Computed values

crystal & space group & theory & result \\
\hline
sodium trisulfide & Cm & DD-r2SCANH & offset of the lowest direct gap above the band gap computed with DD-r²SCANH 0.39 eV \\
Rb$_2$AgNbS$_4$ & Fddd & r2SCAN+rVV10 & square root of the per-axis mean-square displacement (MSD) of Rb at 0 K 0.060 angstrom; square root of the per-axis mean-square displacement (MSD) of Ag at 0 K 0.054 angstrom; square root of the per-axis mean-square displacement (MSD) of Nb at 0 K 0.041 angstrom; square root of the per-axis mean-square displacement (MSD) of S at 0 K 0.061 angstrom \\